DFT results

Formula  Symmetry  Functional  Result
trigonal LiSAF  P-31c  DFT (r2SCAN)  fluorine electric field gradient (V_zz) 5.76 ×10²¹ V/m²; F-site field-gradient asymmetry parameter 0.27
Li2CuH3  C2/c  DFT (r2SCAN)  copper electric field gradient (V_zz) 3.14 ×10²¹ V/m²; Cu-site field-gradient asymmetry parameter 0.30; magnitude of the Cu quadrupole coupling constant 16.7 MHz; highest NQR transition frequency for Cu 8.46 MHz
trigonal RbCoPuCl6  P312  r2SCAN+U  rubidium electric field gradient (V_zz) -2.49 ×10²¹ V/m²; Rb-site field-gradient asymmetry parameter 0.08; magnitude of the Rb quadrupole coupling constant 8.04 MHz; highest NQR transition frequency for Rb 4.02 MHz; cobalt electric field gradient (V_zz) 7.97 ×10²¹ V/m²; Co-site field-gradient asymmetry parameter 0.04
Sr6AgAu2N  P21/c  DFT (r2SCAN)  silver electric field gradient (V_zz) -1.43 ×10²¹ V/m²; nitrogen electric field gradient (V_zz) 1.05 ×10²¹ V/m²; N-site field-gradient asymmetry parameter 0.55; magnitude of the N quadrupole coupling constant 0.520 MHz; highest NQR transition frequency for N 0.462 MHz
La6ZnSn2  P-62m  DFT (r2SCAN)  zinc electric field gradient (V_zz) -0.63 ×10²¹ V/m²; Zn-site field-gradient asymmetry parameter 0.00; magnitude of the Zn quadrupole coupling constant 1.84 MHz; highest NQR transition frequency for Zn 0.553 MHz; tin electric field gradient (V_zz) -1.33 ×10²¹ V/m²; Sn-site field-gradient asymmetry parameter 0.00
orthorhombic Nb3MoIr4  Pmmm  DFT (r2SCAN)  molybdenum electric field gradient (V_zz) -1.36 ×10²¹ V/m²; magnitude of the Mo quadrupole coupling constant 0.721 MHz
LaCuTa2O7Cl  P4/mmm  DFT (r2SCAN)  chlorine electric field gradient (V_zz) -13.4 ×10²¹ V/m²; Cl-site field-gradient asymmetry parameter 0.03; magnitude of the Cl quadrupole coupling constant 26.5 MHz; highest NQR transition frequency for Cl 13.3 MHz
monoclinic Ba8AuSn2  C2/m  DFT (r2SCAN)  tin electric field gradient (V_zz) -5.67 ×10²¹ V/m²; Sn-site field-gradient asymmetry parameter 0.92